formula	space group	theory	result
CaZrCo10	P6/mmm	PBE	unit cell volume 161.2 Å³; number of atoms in the cell 12; volume per atom 13.43 Å³
YSc2N3	P4/mmm	r2SCAN	volume of the conventional unit cell (12 atoms) 151.6 Å³; volume per atom 12.63 Å³
wurtzite GaP	P63mc	MACE-MPA-0 (machine-learned potential)	unit cell volume 83.96 Å³; number of atoms in the cell 4
Ca2PtAu5Al4	Cmmm	r2SCAN+D3(BJ)-ATM	unit cell volume 453.5 Å³; number of formula units Z 2; volume per atom 18.89 Å³
CsTh4As5	R-3m	PBE	unit cell volume (hexagonal axes, 30 atoms) 918.9 Å³; volume per atom 30.63 Å³
Cs2BiInBr6	R-3	r2SCAN+rVV10	conventional cell volume (hexagonal axes) 1181 Å³; number of formula units Z 3
Y3InO6	R3	HSEsol	cell volume V (hexagonal axes, 30 atoms) 411.1 Å³
TiAl3	P63/mmc	r2SCAN	cell volume (8 atoms) 124.8 Å³
zirconium oxide	Pbcn	SCAN	volume of the conventional unit cell (12 atoms) 148.4 Å³; volume per atom 12.36 Å³
Cu6Zn2N	Fm-3m	r2SCAN+rVV10	cell volume V 414.5 Å³; number of atoms in the cell 36; volume per atom 11.51 Å³
cubic AlLaO3	Pm-3m	r2SCAN	cell volume (5 atoms) 54.31 Å³; volume per atom 10.86 Å³
Ba2Fe2OSe2H2	I4/mmm	CHGNet 0.3.0 (machine-learned potential)	cell volume (18 atoms) 348.7 Å³; volume per atom 19.37 Å³